{"formula": "PbBi₅ intermetallic", "sg": "P-62m", "xc": "MACE-MPA-0 (machine-learned potential)", "unit cell volume [Å³]": 190.9, "number of formula units Z": 1}
{"formula": "Mg4Pd6SbAs", "sg": "C2/m", "xc": "r2SCAN", "cell volume (24 atoms) [Å³]": 386.1}
{"formula": "rocksalt tantalum carbide", "sg": "Fm-3m", "xc": "PBEsol", "cell volume [Å³]": 87.51, "number of atoms in the cell": 8}
{"formula": "Fe2P-type GePt₂", "xc": "r2SCAN", "cell volume [Å³]": 139.5, "number of formula units Z": 3}
{"formula": "B₃F₁₃O₂", "sg": "C2", "xc": "r²SCAN+rVV10", "volume of the conventional unit cell [Å³]": 459.4, "number of formula units Z": 2}
{"formula": "potassium sodium hafnium telluride (K₂Na₂HfTe₄)", "sg": "C222", "xc": "HISS", "volume of the conventional unit cell [Å³]": 779.6, "number of formula units Z": 2}
{"formula": "AlAsInP", "sg": "P3m1", "xc": "GFN1-xTB (tight binding)", "unit cell volume [Å³]": 94.36, "number of formula units Z": 1, "volume per atom [Å³]": 23.59}
{"formula": "dinickel phosphide", "sg": "Fm-3m", "xc": "OFR2", "volume of the unit cell [Å³]": 140.2, "number of formula units Z": 4}
{"formula": "manganese vanadium arsenide (MnVAs₂)", "sg": "P-3m1", "xc": "PBEsol", "unit cell volume (Z = 1) [Å³]": 59.84, "volume per atom [Å³]": 14.96}
{"formula": "lead zinc sulfide (PbZn₃S₄)", "sg": "R3m", "xc": "PET-OMAD-S (machine-learned potential)", "cell volume V (hexagonal axes) [Å³]": 529.9, "number of formula units Z": 3, "volume per atom [Å³]": 22.08}
{"formula": "hafnium arsenide (Hf₃As₄)", "sg": "I-43d", "xc": "r²SCAN+rVV10", "volume of the unit cell [Å³]": 527.8, "number of atoms in the cell": 28}
{"formula": "B₂Cl₂MgTe₂", "sg": "P3m1", "xc": "r²SCAN+rVV10", "cell volume V [Å³]": 150.4, "number of formula units Z": 1}
{"formula": "BaHMgP", "sg": "P4/nmm", "xc": "r2SCAN", "cell volume V [Å³]": 176.8, "number of formula units Z": 2}
{"formula": "Cu₃LiS₇Si₂Zn", "sg": "Cc", "xc": "HSE06", "volume of the conventional unit cell (Z = 4) [Å³]": 1032}
{"formula": "magnesium silicon nitride", "sg": "P3m1", "xc": "PBEsol", "unit cell volume [Å³]": 43.47, "number of atoms in the cell": 4}
{"formula": "barium strontium iron oxide (BaSr₂FeO₅)", "sg": "Immm", "xc": "SevenNet-l3i5 (machine-learned potential)", "volume of the conventional unit cell [Å³]": 276.1, "number of formula units Z": 2}